Computed values

r²SCAN run on PdSe (P42/mmc, No. 131) finished: principal EFG component V_zz at the Se site = 9.46 ×10²¹ V/m², EFG asymmetry (Se) = 0.00
r²SCAN run on Ra2AuInO4 (P4/mmm, No. 123) finished: principal EFG component V_zz at the Ra site = 27.7 ×10²¹ V/m², EFG asymmetry (Ra) = 0.00, principal EFG component V_zz at the In site = 17.6 ×10²¹ V/m², EFG asymmetry (In) = 0.00, magnitude of C_Q(In) = 329 MHz, highest pure quadrupole resonance frequency of indium = 54.8 MHz
r2SCAN+rVV10 run on RbCeBeSe3 (P21/m, No. 11) finished: principal EFG component V_zz at the Rb site = -2.72 ×10²¹ V/m², EFG asymmetry (Rb) = 0.15, magnitude of C_Q(Rb) = 8.78 MHz, highest pure quadrupole resonance frequency of rubidium = 4.41 MHz, principal EFG component V_zz at the Be site = -0.36 ×10²¹ V/m², EFG asymmetry (Be) = 0.24
r²SCAN run on LaRhPtIn (P-3m1, No. 164) finished: principal EFG component V_zz at the La site = -7.87 ×10²¹ V/m², EFG asymmetry (La) = 0.00, magnitude of C_Q(La) = 39.2 MHz, highest pure quadrupole resonance frequency of lanthanum = 8.40 MHz, principal EFG component V_zz at the Rh site = 2.11 ×10²¹ V/m², EFG asymmetry (Rh) = 0.00
r²SCAN run on Pd4Cu2B (C2/m, No. 12) finished: principal EFG component V_zz at the Cu site = -1.84 ×10²¹ V/m², EFG asymmetry (Cu) = 0.13, magnitude of C_Q(Cu) = 9.79 MHz, highest pure quadrupole resonance frequency of copper = 4.91 MHz, principal EFG component V_zz at the B site = -0.30 ×10²¹ V/m², EFG asymmetry (B) = 0.01
r²SCAN run on TaPdPt6 (P4/mmm, No. 123) finished: principal EFG component V_zz at the Ta site = -6.47 ×10²¹ V/m², EFG asymmetry (Ta) = 0.00, magnitude of C_Q(Ta) = 496 MHz, highest pure quadrupole resonance frequency of tantalum = 106 MHz, principal EFG component V_zz at the Pd site = -1.60 ×10²¹ V/m², EFG asymmetry (Pd) = 0.00
r2SCAN+rVV10 run on Sr2GaBr (P21/m, No. 11) finished: principal EFG component V_zz at the Ga site = -5.61 ×10²¹ V/m², EFG asymmetry (Ga) = 0.33, magnitude of C_Q(Ga) = 23.2 MHz, highest pure quadrupole resonance frequency of gallium = 11.8 MHz, principal EFG component V_zz at the Br site = -1.54 ×10²¹ V/m², EFG asymmetry (Br) = 0.40
r²SCAN run on NiRhZnIn (Pmmm) finished: principal EFG component V_zz at the Zn site = 3.12 ×10²¹ V/m², EFG asymmetry (Zn) = 0.20, magnitude of C_Q(Zn) = 9.22 MHz, highest pure quadrupole resonance frequency of zinc = 2.74 MHz, principal EFG component V_zz at the In site = 5.11 ×10²¹ V/m², EFG asymmetry (In) = 0.09